Computed values

With PBEsol, we obtain for HfSnO₄ (hafnium tin oxide) in R-3m a unit-cell volume (hexagonal axes) of 388.0 Å³ and a number of atoms in the cell of 36.
Calculations on Cu₂TiO₅ (copper titanium oxide) in P2₁/m with r2SCAN yield a unit-cell volume of 164.6 Å³ and a number of formula units Z of 2.
With SevenNet-0 (machine-learned potential), we obtain for W4Mo3 in R-3m a unit-cell volume (hexagonal axes) of 338.7 Å³ and a number of formula units Z of 3.
Calculations on intermetallic Fe₅Pd in P2/m with HSE06 yield a unit-cell volume (6 atoms) of 78.04 Å³ and a volume per atom of 13.01 Å³.
Calculations on Ca₄NiO₆ (calcium nickel oxide) in R-3c with r2SCAN yield a unit-cell volume (hexagonal axes) of 792.7 Å³ and a number of formula units Z of 6.
With r2SCAN, we obtain for BaCdMgTeO₆ in F-43m a unit-cell volume of 503.4 Å³, a number of atoms in the cell of 40 and a volume per atom of 12.58 Å³.
With GFN1-xTB (tight binding), we obtain for GeSi3 in P-4m2 a unit-cell volume of 180.2 Å³ and a number of formula units Z of 2.
With r2SCAN, we obtain for intermetallic ScTiPdPt in F-43m a unit-cell volume (16 atoms) of 267.2 Å³.
Calculations on CdHg₄S₅ (cadmium mercury sulfide) in Cm with HSE06 yield a unit-cell volume of 517.5 Å³ and a number of formula units Z of 2.
With r2SCAN+rVV10, we obtain for LaNd₃Ag₄Cl₁₆ (lanthanum neodymium silver chloride) in P-4 a unit-cell volume (24 atoms) of 613.9 Å³.
With PET-OMat-S (machine-learned potential), we obtain for Ni₂Pd₂Si (nickel palladium silicide) in Cmmm a unit-cell volume (Z = 2) of 136.5 Å³ and a volume per atom of 13.65 Å³.
With r2SCAN, we obtain for TmTaGe (thulium tantalum germanide) in P4/nmm a unit-cell volume (Z = 2) of 122.2 Å³.
Calculations on intermetallic Ni₂Cu₃Al₃ in P4mm with MACE-MPA-0 (machine-learned potential) yield a unit-cell volume (8 atoms) of 100.7 Å³.
With r2SCAN, we obtain for SrLa₈ThAl₂N₅ in P4/mmm a unit-cell volume (17 atoms) of 408.7 Å³.
Calculations on InGa₅AlP₇ (indium gallium aluminum phosphide) in R3m with PET-MAD-S 1.6 (machine-learned potential) yield a unit-cell volume (hexagonal axes) of 883.0 Å³, a number of atoms in the cell of 42 and a volume per atom of 21.02 Å³.
With SCAN+rVV10, we obtain for SnPb₃Se₂Te₂ in Fmm2 a unit-cell volume of 1011 Å³ and a number of formula units Z of 4.
With r2SCAN, we obtain for LaRhGeO in P4/nmm a unit-cell volume of 148.1 Å³ and a number of formula units Z of 2.
With vdW-DF3-opt2, we obtain for Na2MgC2O6 in R-3 a unit-cell volume (hexagonal axes, 33 atoms) of 346.5 Å³.
Calculations on Cu2HgSnSe4 in Amm2 with PBEsol yield a unit-cell volume (Z = 2) of 390.7 Å³ and a volume per atom of 24.42 Å³.
With AM05, we obtain for rock-salt InN in Fm-3m a unit-cell volume (Z = 4) of 102.5 Å³.
With r2SCAN+rVV10, we obtain for Li₂AgSb (lithium silver antimonide) in F-43m a unit-cell volume of 285.3 Å³, a number of formula units Z of 4 and a volume per atom of 17.83 Å³.
Calculations on Ti₃VSi₄ (titanium vanadium silicide) in Pm with PBE yield a unit-cell volume of 116.7 Å³, a number of atoms in the cell of 8 and a volume per atom of 14.59 Å³.
Calculations on Y₃NO₃ in R-3m with PBEsol yield a unit-cell volume (hexagonal axes, 42 atoms) of 647.4 Å³.
Calculations on TiO₂ (titanium oxide) in P6₃/mmc with PBEsol yield a unit-cell volume of 291.1 Å³, a number of formula units Z of 4 and a volume per atom of 24.26 Å³.